Simulation summary

r²SCAN predicts that Zn6AuPt3 (P21/m) has a plasma frequency of 5.72 eV, an rms band velocity at the Fermi level of 8.03 ×10⁵ m/s, a product of resistivity and mean free path of 13.2 ×10⁻¹⁶ Ω m², a lowest free-carrier plasma energy of 4.11 eV, a maximum Drude plasma frequency of 7.55 eV and a product of resistivity and electron mean free path along the most favourable axis of 7.96 ×10⁻¹⁶ Ω m².
r²SCAN gives CuCrCaAs2 (I-4m2) a plasma frequency of 2.98 eV, an rms band velocity at the Fermi level of 3.98 ×10⁵ m/s, a product of resistivity and mean free path of 24.4 ×10⁻¹⁶ Ω m², a lowest free-carrier plasma energy of 2.86 eV, a maximum Drude plasma frequency of 3.04 eV and a product of resistivity and electron mean free path along the most favourable axis of 22.2 ×10⁻¹⁶ Ω m².
r²SCAN predicts that In2Ag5Ca (Immm) has a plasma frequency of 5.97 eV, an rms band velocity at the Fermi level of 8.66 ×10⁵ m/s, a product of resistivity and mean free path of 12.9 ×10⁻¹⁶ Ω m², a lowest free-carrier plasma energy of 5.78 eV, a maximum Drude plasma frequency of 6.32 eV and a product of resistivity and electron mean free path along the most favourable axis of 11.4 ×10⁻¹⁶ Ω m².
r2SCAN+U predicts that RhNi2Ag3O6 (C2/m) has a plasma frequency of 1.73 eV, an rms band velocity at the Fermi level of 1.97 ×10⁵ m/s, a product of resistivity and mean free path of 34.9 ×10⁻¹⁶ Ω m², a lowest free-carrier plasma energy of 1.42 eV, a maximum Drude plasma frequency of 1.86 eV and a product of resistivity and electron mean free path along the most favourable axis of 30.3 ×10⁻¹⁶ Ω m².
r²SCAN predicts that Pt2RhMg6 (P-3m1) has a plasma frequency of 5.11 eV, an rms band velocity at the Fermi level of 6.19 ×10⁵ m/s, a product of resistivity and mean free path of 13.5 ×10⁻¹⁶ Ω m², a lowest free-carrier plasma energy of 4.86 eV, a maximum Drude plasma frequency of 5.24 eV and a product of resistivity and electron mean free path along the most favourable axis of 13.3 ×10⁻¹⁶ Ω m².
r²SCAN gives Gd3MnB7 (Cmcm) a plasma frequency of 2.22 eV, an rms band velocity at the Fermi level of 2.92 ×10⁵ m/s, a product of resistivity and mean free path of 31.2 ×10⁻¹⁶ Ω m², a lowest free-carrier plasma energy of 1.90 eV, a maximum Drude plasma frequency of 2.62 eV and a product of resistivity and electron mean free path along the most favourable axis of 23.1 ×10⁻¹⁶ Ω m².
r²SCAN gives CuCaSrGe2Si (Fmmm) a plasma frequency of 1.80 eV, an rms band velocity at the Fermi level of 4.47 ×10⁵ m/s, a product of resistivity and mean free path of 69.9 ×10⁻¹⁶ Ω m², a lowest free-carrier plasma energy of 1.40 eV, a maximum Drude plasma frequency of 2.11 eV and a product of resistivity and electron mean free path along the most favourable axis of 52.4 ×10⁻¹⁶ Ω m².
r²SCAN gives Pt7Ag5 (Pmm2) a plasma frequency of 4.63 eV, an rms band velocity at the Fermi level of 4.26 ×10⁵ m/s, a product of resistivity and mean free path of 11.0 ×10⁻¹⁶ Ω m², a lowest free-carrier plasma energy of 3.46 eV, a maximum Drude plasma frequency of 5.88 eV and a product of resistivity and electron mean free path along the most favourable axis of 7.06 ×10⁻¹⁶ Ω m².